Calculated properties

Compound	Symmetry	Case	Theory	Remark	Result
ZrHfO4	Pc, No. 7	Si_Hf-Ga_Hf pair, long-range-ordered alloy	r²SCAN	the host may rearrange around Ga_Hf–Si_Hf(+1)	transition level above valence band (+1/0) 0.04 eV
Zr3Cu2Tl2	Cmmm	-	r²SCAN	the magnetic order is undecided	net moment 0.0 μB per atom
LaMgIrGe2	I-4m2	-	r²SCAN	-	colour CIELAB (L*) 74; colour CIELAB (a*) 0.00; colour CIELAB (b*) 1; colour CIELAB (C*) 1
AgScBaS2Se	Cmcm, No. 63	under 3 GPa	r²SCAN	-	volume 23 Å³ per atom
GaAl3N2Bi2	Cmm2, No. 35	-	PBEsol	without LO-TO splitting	top optical phonon 754 cm⁻¹
Pt2FeO6	P-31m, No. 162	temp. 600 K	r²SCAN	-	frequency below which heat is carried (50%) 93 cm-1; frequency below which heat is carried (90%) 313 cm-1
MgZr2	R-3m	(0001) surface	r2SCAN+rVV10	-	surface energy 1.4 J/m²
Mn2BaSe3	Cmcm, No. 63	-	r2SCAN+rVV10	-	bulk modulus 48 GPa
NbGe3	P4_2/mnm, No. 136	-	r²SCAN	-	energy of formation 0.0 eV per atom
GdSrO4	Cm, No. 8	at the lattice parameters of SrLaO4	PBEsol	doubtful: the cells may be in different spin or electronic states, so their differences needn't come from the stated change	calculated band gap 0.0 eV
Y2P4O13	C2221	(010) surface, ending in 2 O over P2O2, from the bulk band edges	HSE06	-	surface ionization energy 9.7 eV
Rh3Hf2Mg2	R-3m, No. 166	-	r²SCAN	-	permittivity at 633 nm (ε1) 2.3; permittivity at 633 nm (ε2) 18
C18H36La2O18S6	P-1	-	r2SCAN+rVV10	-	energy above hull 95 meV/atom; cohesive energy 4.55 eV/atom; density 2.14 g/cm³
WHfO4 (11-1) surface	P2/c, No. 13	-	r²SCAN	perhaps lowered by a distortion	surface energy 0.9 J/m²
Cr2InTlO8	C2/m, No. 12	-	r²SCAN	-	electrons per atom (filled shells, Tl 6s) 1.9; band centre from the valence band top (filled shells, Tl 6s) -1.70 eV; electrons per atom (filled shells, Tl 6p) 0.4; band centre from the valence band top (filled shells, Tl 6p) -2.64 eV; electrons per atom (filled shells, In 5s) 0.5; band centre from the valence band top (filled shells, In 5s) -5.48 eV
GaTi2C MAX phase	-	phosphorus dissolved at low concentration	r²SCAN	it replaces Ga	heat of solution at saturation 0.53 eV; change of volume -5.1 Å³ per solute atom
In3Cu4	I4/mmm, No. 139	-	r²SCAN	-	density 8.657 g/cm³; mean distance to the nearest neighbour 2.627 Å; lattice constant a 3.229 Å; lattice constant c 22.02 Å; mean distance from the Cu site to its 10 nearest neighbours 2.730 Å
Zr7Am2O16	R-3, No. 148	-	r²SCAN	-	volume 13 Å³ per atom
Ga(010) on Ta-ended TaN(10−12) (tungsten carbide structure)	-	-	r2SCAN+rVV10	-	work of separation 3.27 J/m²; work of adhesion (at most twice the metal's surface energy) 2.64 J/m²; contact angle 0 degrees; spacing 1.10 Å
Al2CaO4-II	-	Li_Ca, on the 4e position, fractional coordinates 0.47, 0.24, 0.15	r2SCAN with HSE06 band edges	-	zero phonon line (electron capture at charge 0) 4.99 eV; relaxation energy (electron capture at charge 0) 1.64 eV; mean phonon energy (electron capture at charge 0) 65 meV; lower bound on the Huang Rhys factor (electron capture at charge 0) 25.2; classical barrier to nonradiative capture (electron capture at charge 0) 1.71 eV; emission peak if radiative (electron capture at charge 0) 3.35 eV
Ti4K2O9	C2/m, No. 12	temp. 600 K	r²SCAN	-	lattice thermal conductivity 1.8 W/(m K); isotopically pure lattice thermal conductivity 1.8 W/(m K); lattice thermal conductivity in 100 nm grains 1.7 W/(m K); lattice thermal diffusivity 0.61 mm²/s; isochoric heat capacity 2.88 MJ/(m³ K); heat capacity weighted anharmonic linewidth percent of frequency 6.4
Ge3C	P-4m2, No. 115	-	PBEsol	-	density of states within about 0.4 eV of the Fermi level 0.141 states/eV per atom; energy of mixing from Ge and C in the Fd-3m structure 527.6 meV/atom
Al4Ga3P4As3	R3m, No. 160	As_Ga (q = 0) (site 1 of 3), 42-atom simulation cell	HSE06	-	calculated widest gap near the Fermi level 0.729 eV; calculated gap between filled and empty levels 0.729 eV
B-Ta2O5	C2/c, No. 15	W_Ta	r2SCAN with HSE06 band edges	-	unpaired electrons (charge +1) 0.00; unpaired electrons (charge 0) 1; unpaired electrons (charge -1) 2; unpaired electrons (charge -2) 3